Simulation summary

At the r2SCAN meta-GGA level, stannite ZnCu2GeS4 (space group I-42m, #121) shows a distance to the next valence band of 0.00 eV.

According to r²SCAN+rVV10, tetragonal LiNaCs2Te2 (space group P-4m2, #115) has a distance to the next valence band of 0.00 eV.